Simulation summary

At the r2SCAN+rVV10 level, Ca3SbP in Pnma shows a u_rms(Ca) along a at 298 K of 0.122 Å, an rms displacement u_rms of Ca along [010] at T = 298 K of 0.134 Å, a u_rms,∥c(Ca, 298 K) of 0.131 Å, a u_rms(Sb) along a at 298 K of 0.111 Å, an rms displacement u_rms of Sb along [010] at T = 298 K of 0.132 Å and a u_rms,∥c(Sb, 298 K) of 0.124 Å. According to r²SCAN, HfNiSi in Pnma has a u_rms(Hf) along a at 298 K of 0.055 Å, an rms displacement u_rms of Hf along [010] at T = 298 K of 0.060 Å, a u_rms,∥c(Hf, 298 K) of 0.057 Å, a u_rms(Ni) along a at 298 K of 0.069 Å, an rms displacement u_rms of Ni along [010] at T = 298 K of 0.066 Å and a u_rms,∥c(Ni, 298 K) of 0.065 Å.